monoclinic Ag10RuP4O16F (space group C2) by r2SCAN → cell volume 876.8 Å³, number of formula units Z 2
monoclinic RuCuBr6 (space group C2/m) by rev-vdW-DF2 (remark: doubtful) → cell volume V (16 atoms) 420.5 Å³
LuSc2S4 (space group C2/m) by HSE12s → unit cell volume (14 atoms) 293.5 Å³
Hf4Ge4Se3S (space group I4mm) by PET-OMat-S (machine-learned potential) → unit-cell volume 447.9 Å³, number of formula units Z 2
cubic SrGeCl6 (space group Fm-3m) by rev-vdW-DF2 → unit cell volume 1118 Å³, number of atoms in the cell 32
orthorhombic Pd2Mg (space group Pnma) by PET-OMAD-S (machine-learned potential) → unit cell volume 180.7 Å³, number of atoms in the cell 12
monoclinic Co3TiHfGeSi3 (space group Pm) by PBEsol → cell volume V (9 atoms) 119.2 Å³
orthorhombic Ge5Si (space group Imm2) by PBEsol → unit cell volume 269.2 Å³, number of formula units Z 2, volume per atom 22.43 Å³
monoclinic Mg3Sr3SeTeS4 (space group C2) by PBEsol → conventional cell volume (Z = 4) 1142 Å³, volume per atom 23.80 Å³
PbZrO3 (space group Pnma) by r2SCAN → unit cell volume (20 atoms) 303.2 Å³, volume per atom 15.16 Å³
tetragonal LaI2 (space group I4/mmm) by PBE+D3(BJ) → volume of the unit cell 208.4 Å³, number of atoms in the cell 6, volume per atom 34.73 Å³
hexagonal IrBa2LiP (space group P63/mmc) by PBE → volume of the conventional unit cell 281.6 Å³, number of atoms in the cell 10
orthorhombic CrSrBaO3 (space group Imm2) by PBEsol (remark: not the ground state) → volume of the unit cell 189.4 Å³, number of formula units Z 2, volume per atom 15.78 Å³
rhombohedral GeSc2Te4 (space group R-3m) by r2SCAN+rVV10 → unit cell volume (hexagonal axes, 21 atoms) 610.9 Å³
cubic Cu4AgNb (space group F-43m) by r2SCAN+rVV10 → unit cell volume 315.3 Å³, number of atoms in the cell 24
trigonal WO3N2H4 (space group P3221) by r2SCAN+rVV10 → unit-cell volume (Z = 3) 263.4 Å³